Simulation summary

Within r2SCAN+U, Ag5CrCl8 (space group Cmmm) is found to have a separation of the two highest valence bands in the VBM spin channel of 0.00 eV. Fe2B2O5 (space group P-1) was studied in r2SCAN+U, where its separation of the two highest valence bands in the VBM spin channel equals 0.00 eV. LiAc2RuO6 (space group C2/m) was studied in r²SCAN, where its separation of the two highest valence bands in the VBM spin channel equals 0.01 eV. K3PbIrO6 (potassium lead iridium oxide) (space group R-3c) was studied in r²SCAN, where its separation of the two highest valence bands in the VBM spin channel equals 0.37 eV. Ba2MnTaO6 (barium manganese tantalum oxide) (space group I4/mmm) was studied in r2SCAN+U, where its separation of the two highest valence bands in the VBM spin channel equals 0.98 eV. Within r²SCAN, Rb4IrO5 (rubidium iridium oxide) (space group I4) is found to have a separation of the two highest valence bands in the VBM spin channel of 0.00 eV. LiCo2P3O10 (space group P21/m) was studied in r2SCAN+U, where its separation of the two highest valence bands in the VBM spin channel equals 0.02 eV. CuCrTiS4 (copper chromium titanium sulfide) (space group P2) was studied in r²SCAN, where its separation of the two highest valence bands in the VBM spin channel equals 0.30 eV. Na2AmCl6 (sodium americium chloride) (space group P42/mnm) was studied in r2SCAN+rVV10, where its separation of the two highest valence bands in the VBM spin channel equals 0.00 eV.